Computed values

CrMnCl₆ (C2, No. 5) by r2SCAN+U => unit-cell volume 387.4 Å³, number of formula units Z 2, volume per atom 24.21 Å³